[r²SCAN + SOC] M-type LuTaO4, mobile electrons: maximum power factor per unit relaxation time (PF/τ) at 300 K = 15 ×10¹⁰ W/(m K² s), maximum power factor per unit relaxation time (PF/τ) at 600 K = 28 ×10¹⁰ W/(m K² s), maximum power factor per unit relaxation time (PF/τ) at 900 K = 33 ×10¹⁰ W/(m K² s)
[r²SCAN + SOC] MgZrPt2Sb2 in No. 122, mobile electrons (remark: The undoped crystal's own electrons and holes change the coefficient by 10 μV/K or more up to 10¹⁸ per cm³ at 600 K and up to 10¹⁹ at 900 K, and the second set's often at heavier doping and lower temperature too. Those values, of which some even have their sign reversed, hang on the gap, and on giving electrons and holes the same relaxation time. HSE06 gives these bands a gap of 0.46 eV): (PF/τ)_max (300 K, abs(S) ≥ 100 μV/K) = 1.1 ×10¹⁰ W/(m K² s)
[r²SCAN + SOC] Ba3Sc2O5Se in No. 123, hole-type charge carriers: maximum power factor per unit relaxation time (PF/τ) at 300 K = 4.6 ×10¹⁰ W/(m K² s), maximum power factor per unit relaxation time (PF/τ) at 600 K = 17 ×10¹⁰ W/(m K² s), maximum power factor per unit relaxation time (PF/τ) at 900 K = 29 ×10¹⁰ W/(m K² s)
[HSE06 + SOC] BiCuOS in No. 129, mobile electrons: maximum power factor per unit relaxation time (PF/τ) at 300 K = 7.0 ×10¹⁰ W/(m K² s), maximum power factor per unit relaxation time (PF/τ) at 600 K = 25 ×10¹⁰ W/(m K² s), maximum power factor per unit relaxation time (PF/τ) at 900 K = 47 ×10¹⁰ W/(m K² s)
[r²SCAN + SOC] CuAlZrS4 in No. 74, mobile electrons (remark: The undoped crystal's own electrons and holes change the coefficient by 10 μV/K or more up to 10¹⁸ per cm³ at 300 K, up to 10¹⁹ at 600 K and up to 10¹⁹ at 900 K, and the second set's often at heavier doping and lower temperature too. Those values hang on the gap, and on giving electrons and holes the same relaxation time. r2SCAN usually makes a gap too narrow. HSE06 gives these bands a gap of 0.86 eV): (PF/τ)_max (300 K, abs(S) ≥ 100 μV/K) = 2.1 ×10¹⁰ W/(m K² s), (PF/τ)_max (600 K, abs(S) ≥ 100 μV/K) = 7.1 ×10¹⁰ W/(m K² s), (PF/τ)_max (900 K, abs(S) ≥ 100 μV/K) = 19 ×10¹⁰ W/(m K² s)
[HSE06 + SOC] Y2SnTe4 in No. 12, mobile electrons: maximum power factor per unit relaxation time (PF/τ) at 300 K = 14 ×10¹⁰ W/(m K² s), maximum power factor per unit relaxation time (PF/τ) at 600 K = 34 ×10¹⁰ W/(m K² s), maximum power factor per unit relaxation time (PF/τ) at 900 K = 52 ×10¹⁰ W/(m K² s)
[r²SCAN + SOC] YAsOSe2 in No. 129, mobile electrons (remark: The undoped crystal's own electrons and holes change the coefficient by 10 μV/K or more up to 10¹⁹ per cm³ at 300 K, up to 10²⁰ at 600 K and up to 10²⁰ at 900 K, and the second set's often at heavier doping and lower temperature too. Those values hang on the gap, and on giving electrons and holes the same relaxation time. r2SCAN usually makes a gap too narrow): maximum power factor per unit relaxation time (PF/τ) at 600 K = 280 ×10¹⁰ W/(m K² s), maximum power factor per unit relaxation time (PF/τ) at 900 K = 390 ×10¹⁰ W/(m K² s)
[HSE06 + SOC] α-SnO, mobile electrons: maximum power factor per unit relaxation time (PF/τ) at 300 K = 5.0 ×10¹⁰ W/(m K² s), maximum power factor per unit relaxation time (PF/τ) at 600 K = 14 ×10¹⁰ W/(m K² s), maximum power factor per unit relaxation time (PF/τ) at 900 K = 25 ×10¹⁰ W/(m K² s)
[HSE06 + SOC] orthorhombic perovskite YGaO3, hole-type charge carriers: maximum power factor per unit relaxation time (PF/τ) at 300 K = 18 ×10¹⁰ W/(m K² s), maximum power factor per unit relaxation time (PF/τ) at 600 K = 28 ×10¹⁰ W/(m K² s), maximum power factor per unit relaxation time (PF/τ) at 900 K = 29 ×10¹⁰ W/(m K² s)
[HSE06 + SOC] AlTaS4 in No. 10, mobile electrons: maximum power factor per unit relaxation time (PF/τ) at 300 K = 14 ×10¹⁰ W/(m K² s), maximum power factor per unit relaxation time (PF/τ) at 600 K = 29 ×10¹⁰ W/(m K² s), maximum power factor per unit relaxation time (PF/τ) at 900 K = 45 ×10¹⁰ W/(m K² s)
[r²SCAN + SOC] BaSn2O3 in No. 74, mobile electrons (remark: The undoped crystal's own electrons and holes change the coefficient by 10 μV/K or more up to 10¹⁸ per cm³ at 900 K, and the second set's often at heavier doping and lower temperature too. Those values hang on the gap, and on giving electrons and holes the same relaxation time. r2SCAN usually makes a gap too narrow. HSE06 gives these bands a gap of 1.28 eV): maximum power factor per unit relaxation time (PF/τ) at 300 K = 7.6 ×10¹⁰ W/(m K² s), maximum power factor per unit relaxation time (PF/τ) at 600 K = 19 ×10¹⁰ W/(m K² s), maximum power factor per unit relaxation time (PF/τ) at 900 K = 32 ×10¹⁰ W/(m K² s)
[r²SCAN + SOC] Ba5P2O2 in No. 46, mobile electrons: maximum power factor per unit relaxation time (PF/τ) at 300 K = 4.4 ×10¹⁰ W/(m K² s), maximum power factor per unit relaxation time (PF/τ) at 600 K = 12 ×10¹⁰ W/(m K² s), maximum power factor per unit relaxation time (PF/τ) at 900 K = 20 ×10¹⁰ W/(m K² s)
[HSE06 + SOC] Ba2MgF6 in No. 139, hole-type charge carriers (remark: The holes are so heavy that they may hop rather than move in bands, which the calculation assumes): maximum power factor per unit relaxation time (PF/τ) at 300 K = 24 ×10¹⁰ W/(m K² s), maximum power factor per unit relaxation time (PF/τ) at 600 K = 33 ×10¹⁰ W/(m K² s), maximum power factor per unit relaxation time (PF/τ) at 900 K = 34 ×10¹⁰ W/(m K² s)
[r²SCAN + SOC] Bi(SO3)F in No. 11, mobile electrons: maximum power factor per unit relaxation time (PF/τ) at 300 K = 8.4 ×10¹⁰ W/(m K² s), maximum power factor per unit relaxation time (PF/τ) at 600 K = 24 ×10¹⁰ W/(m K² s), maximum power factor per unit relaxation time (PF/τ) at 900 K = 40 ×10¹⁰ W/(m K² s)
[HSE06 + SOC] Cu2Al2Te3Se in No. 5, hole-type charge carriers: maximum power factor per unit relaxation time (PF/τ) at 300 K = 6.0 ×10¹⁰ W/(m K² s), maximum power factor per unit relaxation time (PF/τ) at 600 K = 23 ×10¹⁰ W/(m K² s), maximum power factor per unit relaxation time (PF/τ) at 900 K = 43 ×10¹⁰ W/(m K² s)
[r²SCAN + SOC] Cd2Os(CN)6 in No. 162, hole-type charge carriers: maximum power factor per unit relaxation time (PF/τ) at 300 K = 4.2 ×10¹⁰ W/(m K² s), maximum power factor per unit relaxation time (PF/τ) at 600 K = 9.4 ×10¹⁰ W/(m K² s), maximum power factor per unit relaxation time (PF/τ) at 900 K = 11 ×10¹⁰ W/(m K² s)
[HSE06 + SOC] Rh2WO6 in P42/mnm, electrons: maximum power factor per unit relaxation time (PF/τ) at 300 K = 7.1 ×10¹⁰ W/(m K² s), maximum power factor per unit relaxation time (PF/τ) at 600 K = 25 ×10¹⁰ W/(m K² s), maximum power factor per unit relaxation time (PF/τ) at 900 K = 44 ×10¹⁰ W/(m K² s)
[r²SCAN + SOC] ZrOTe in No. 129, hole-type charge carriers (remark: The undoped crystal's own electrons and holes change the coefficient by 10 μV/K or more up to 10¹⁸ per cm³ at 600 K and up to 10¹⁹ at 900 K, and the second set's often at heavier doping and lower temperature too. Those values hang on the gap, and on giving electrons and holes the same relaxation time. r2SCAN usually makes a gap too narrow. HSE06 gives these bands a gap of 1.04 eV): (PF/τ)_max (300 K, abs(S) ≥ 100 μV/K) = 10 ×10¹⁰ W/(m K² s), (PF/τ)_max (600 K, abs(S) ≥ 100 μV/K) = 42 ×10¹⁰ W/(m K² s)
[HSE06 + SOC] AgInGeSe4 in I-4, holes: (PF/τ)_max (300 K, abs(S) ≥ 100 μV/K) = 12 ×10¹⁰ W/(m K² s)
[HSE06 + SOC] La4PdO7 in No. 12, mobile electrons: maximum power factor per unit relaxation time (PF/τ) at 300 K = 14 ×10¹⁰ W/(m K² s), maximum power factor per unit relaxation time (PF/τ) at 600 K = 32 ×10¹⁰ W/(m K² s), maximum power factor per unit relaxation time (PF/τ) at 900 K = 46 ×10¹⁰ W/(m K² s)
[HSE06 + SOC] SrTi(PO4)2 in C2/c, electrons: maximum power factor per unit relaxation time (PF/τ) at 300 K = 16 ×10¹⁰ W/(m K² s), maximum power factor per unit relaxation time (PF/τ) at 600 K = 18 ×10¹⁰ W/(m K² s), maximum power factor per unit relaxation time (PF/τ) at 900 K = 17 ×10¹⁰ W/(m K² s)
[r²SCAN + SOC] MgBeSn2As4 in No. 82, mobile electrons (remark: The undoped crystal's own electrons and holes change the coefficient by 10 μV/K or more up to 10¹⁸ per cm³ at 900 K, and the second set's often at heavier doping and lower temperature too. Those values hang on the gap, and on giving electrons and holes the same relaxation time. r2SCAN usually makes a gap too narrow. HSE06 gives these bands a gap of 1.20 eV): maximum power factor per unit relaxation time (PF/τ) at 300 K = 6.9 ×10¹⁰ W/(m K² s), maximum power factor per unit relaxation time (PF/τ) at 600 K = 28 ×10¹⁰ W/(m K² s), maximum power factor per unit relaxation time (PF/τ) at 900 K = 53 ×10¹⁰ W/(m K² s)
[HSE06 + SOC] BaMg4Ge3 in P4/mmm, electrons: maximum power factor per unit relaxation time (PF/τ) at 600 K = 13 ×10¹⁰ W/(m K² s), maximum power factor per unit relaxation time (PF/τ) at 900 K = 26 ×10¹⁰ W/(m K² s)
[r²SCAN + SOC] beta-SnSe, hole-type charge carriers (remark: The undoped crystal's own electrons and holes change the coefficient by 10 μV/K or more up to 10¹⁸ per cm³ at 600 K and up to 10¹⁹ at 900 K, and the second set's often at heavier doping and lower temperature too. Those values hang on the gap, and on giving electrons and holes the same relaxation time. r2SCAN usually makes a gap too narrow. HSE06 gives these bands a gap of 0.45 eV): maximum power factor per unit relaxation time (PF/τ) at 300 K = 16 ×10¹⁰ W/(m K² s), maximum power factor per unit relaxation time (PF/τ) at 600 K = 45 ×10¹⁰ W/(m K² s), maximum power factor per unit relaxation time (PF/τ) at 900 K = 74 ×10¹⁰ W/(m K² s)
[HSE06 + SOC] CuTe2Br in No. 14, mobile electrons: maximum power factor per unit relaxation time (PF/τ) at 300 K = 9.6 ×10¹⁰ W/(m K² s), maximum power factor per unit relaxation time (PF/τ) at 600 K = 20 ×10¹⁰ W/(m K² s), maximum power factor per unit relaxation time (PF/τ) at 900 K = 28 ×10¹⁰ W/(m K² s)
[r²SCAN + SOC] Ru4Al3B2 in No. 123, hole-type charge carriers (remark: The undoped crystal's own electrons and holes change the coefficient by 10 μV/K or more up to 10²¹ per cm³ at 300 K, up to 10²¹ at 600 K and up to 10²¹ at 900 K, and the second set's often at heavier doping and lower temperature too. Those values hang on the overlap, and on giving electrons and holes the same relaxation time. r2SCAN can close a real gap. HSE06 gives these bands no gap): maximum power factor per unit relaxation time (PF/τ) at 300 K = 0.0017 ×10¹⁰ W/(m K² s), maximum power factor per unit relaxation time (PF/τ) at 600 K = 0.25 ×10¹⁰ W/(m K² s), maximum power factor per unit relaxation time (PF/τ) at 900 K = 0.95 ×10¹⁰ W/(m K² s)
[r²SCAN + SOC] Ag2HgSiTeS3 in No. 8, hole-type charge carriers (remark: The undoped crystal's own electrons and holes change the coefficient by 10 μV/K or more up to 10¹⁸ per cm³ at 600 K and up to 10¹⁹ at 900 K, and the second set's often at heavier doping and lower temperature too. Those values, of which some even have their sign reversed, hang on the gap, and on giving electrons and holes the same relaxation time. r2SCAN usually makes a gap too narrow. HSE06 gives these bands a gap of 1.09 eV): maximum power factor per unit relaxation time (PF/τ) at 300 K = 10 ×10¹⁰ W/(m K² s), maximum power factor per unit relaxation time (PF/τ) at 600 K = 26 ×10¹⁰ W/(m K² s), maximum power factor per unit relaxation time (PF/τ) at 900 K = 37 ×10¹⁰ W/(m K² s)
[r²SCAN + SOC] BaSrAuSb in No. 216, mobile electrons (remark: The undoped crystal's own electrons and holes change the coefficient by 10 μV/K or more up to 10¹⁹ per cm³ at 900 K, and the second set's often at heavier doping and lower temperature too. Those values hang on the gap, and on giving electrons and holes the same relaxation time. r2SCAN usually makes a gap too narrow. HSE06 gives these bands a gap of 0.85 eV): maximum power factor per unit relaxation time (PF/τ) at 300 K = 25 ×10¹⁰ W/(m K² s), maximum power factor per unit relaxation time (PF/τ) at 600 K = 78 ×10¹⁰ W/(m K² s), maximum power factor per unit relaxation time (PF/τ) at 900 K = 120 ×10¹⁰ W/(m K² s)
[HSE06 + SOC] Sn(SeO3)2 in No. 14, mobile electrons: maximum power factor per unit relaxation time (PF/τ) at 300 K = 9.5 ×10¹⁰ W/(m K² s), maximum power factor per unit relaxation time (PF/τ) at 600 K = 23 ×10¹⁰ W/(m K² s), maximum power factor per unit relaxation time (PF/τ) at 900 K = 34 ×10¹⁰ W/(m K² s)
[HSE06 + SOC] Mg2CdSe3 in Cc, electrons: maximum power factor per unit relaxation time (PF/τ) at 300 K = 1.8 ×10¹⁰ W/(m K² s), maximum power factor per unit relaxation time (PF/τ) at 600 K = 4.9 ×10¹⁰ W/(m K² s), maximum power factor per unit relaxation time (PF/τ) at 900 K = 8.7 ×10¹⁰ W/(m K² s)
[HSE06 + SOC] Ba2Ta2O7 in No. 12, mobile electrons: maximum power factor per unit relaxation time (PF/τ) at 300 K = 3.0 ×10¹⁰ W/(m K² s), maximum power factor per unit relaxation time (PF/τ) at 600 K = 8.3 ×10¹⁰ W/(m K² s), maximum power factor per unit relaxation time (PF/τ) at 900 K = 14 ×10¹⁰ W/(m K² s)
[HSE06 + SOC] Bi2SnSe4 in R-3m, holes: maximum power factor per unit relaxation time (PF/τ) at 300 K = 37 ×10¹⁰ W/(m K² s), maximum power factor per unit relaxation time (PF/τ) at 600 K = 79 ×10¹⁰ W/(m K² s), maximum power factor per unit relaxation time (PF/τ) at 900 K = 93 ×10¹⁰ W/(m K² s)